Calculated properties

| Crystal | Space group | System | Theory | Result |
|---|---|---|---|---|
| BaGa4O7 | P63/m | - | r2SCAN meta-GGA | stiffness matrix element C11 250 GPa; stiffness matrix element C12 121 GPa; stiffness matrix element C13 82.9 GPa; stiffness matrix element C33 276 GPa; stiffness matrix element C44 64.6 GPa |
| NiPd5Te | P4/mmm | double counting: fixed, bands: pbesol, kelvin: 600 | PBEsol+DMFT at 600 K with a fixed double counting, paramagnetic | PM-state E_gap (DMFT) 0.0 eV; max. long-lived local moment mz (DMFT, PM phase) 0.81 μ_B; highest DMFT-calculated instantaneous local moment along the quantization axis 1.06 μ_B |
| monoclinic F8Ra2Re | C2/m | - | r2SCAN meta-GGA | electron DOS effective mass 22 mₑ; effective density of states in the conduction band at room temperature 2.5e+21 per cm³; energy distance to the next-lowest conduction band with the same spin orientation 0.12 eV; ΔE from CBM to opposite-spin CBM 1.26 eV; hole DOS effective mass 21 mₑ; Nv at room temperature 2.3e+21 per cm³ |
| Rh5IrPt6 | Immm | - | r2SCAN meta-GGA | optical reflectivity R at 450 nm 76 %; optical reflectivity R at 550 nm 78 %; optical reflectivity R at 633 nm 80 %; optical reflectivity R at 650 nm 81 % |
| Pd7Te | Fm-3m | (111) surface | RPBE | Ead of H using RPBE -0.43 eV; E_ads of OOH (RPBE) 4.044 eV; RPBE ΔΔE_ads (H − OOH) -4.47 eV |
| rhombohedral Al5As3N2 | R3m | - | DFT (PBEsol) | volume 17.4 Å^3/atom |
| Y3ScS6 | R-3 | at 600 K | r2SCAN meta-GGA | cubic force at classical thermal amplitudes (% of harmonic) 25; percent of heat-carrying phonon scattering due to four-phonon processes 9; tunnelling contribution as a percentage of thermal conductivity 15 |
| trigonal CaO6TeTi | P312 | - | r2SCAN meta-GGA | energy separation ΔE to the next valence band 0.18 eV |